Nb2HgCl6 in C2/m was studied in rVV10, where its unit cell volume (18 atoms) equals 435.8 Å³.
Au2AgZn in P4mm was studied in r2SCAN+SOC, where its unit cell volume equals 65.67 Å³ and its number of formula units Z equals 1.
AlBP2 in P-4m2 was studied in CHGNet 0.3.0 (machine-learned potential), where its unit cell volume equals 64.05 Å³ and its number of atoms in the cell equals 4.
TaNb4W3 in Pmna was studied in r²SCAN, where its cell volume equals 272.8 Å³ and its number of atoms in the cell equals 16.
PtNi3 in P2/m was studied in PBE, where its cell volume equals 49.78 Å³ and its number of atoms in the cell equals 4.
Ca8AgN4 in I4/m was studied in r²SCAN, where its unit-cell volume (26 atoms) equals 558.5 Å³.
Within r2SCAN+U, MgFe3O4 in Pmn21 is found to have a unit cell volume (16 atoms) of 186.6 Å³.
Within r²SCAN, Be4In3AlB4S16 in P-4 is found to have a cell volume V of 491.1 Å³, a number of formula units Z of 1 and a volume per atom of 17.54 Å³.